First-principles data

Q: What does HSE06 give for MgZnGaS3Cl [P21/c]?
A: The conventional cell volume (28 atoms) is 632.2 Å³ and the volume per atom is 22.58 Å³.

Task: estimate the GFN1-xTB (tight binding) result for SnGeSi6 [Cm].
Answer: conventional cell volume 371.9 Å³ and number of atoms in the cell 16

Task: estimate the LDA result for LaYH6O6 [P-6].
Answer: conventional cell volume (Z = 1) 122.3 Å³

Q: What does r2SCAN give for Co3AlS8 [R-3]?
A: The conventional cell volume (hexagonal axes, Z = 3) is 538.9 Å³ and the volume per atom is 14.97 Å³.

Task: estimate the MACE-MPA-0+D3(BJ) (machine-learned potential) result for CsRbLi2GeO4 [P-1].
Answer: conventional cell volume (18 atoms) 284.9 Å³

Q: What does r2SCAN give for Ba4Co4SiGe3 [I4mm]?
A: The conventional cell volume is 646.9 Å³ and the number of formula units Z is 2.

Task: estimate the r2SCAN+rVV10 result for Ba2Mg2RuO2 [I4/mmm].
Answer: conventional cell volume 267.8 Å³ and number of atoms in the cell 14

Q: What does r2SCAN give for LiCu3ZnSi2S7 [Cc]?
A: The conventional cell volume is 1014 Å³ and the number of formula units Z is 4.

Task: estimate the LDA result for cubic indium(III) phosphide [F-43m].
Answer: conventional cell volume 199.2 Å³ and number of formula units Z 4

Task: estimate the r2SCAN+rVV10 result for disilver trioxide (Ag2O3) [Fdd2].
Answer: conventional cell volume (Z = 8) 490.0 Å³

Q: What does OFR2 give for CsRbLi2S2 [P4mm]?
A: The conventional cell volume is 144.1 Å³ and the number of formula units Z is 1.

Task: estimate the r2SCAN result for HfZr2Fe4As4 [Pm].
Answer: conventional cell volume 184.4 Å³ and number of formula units Z 1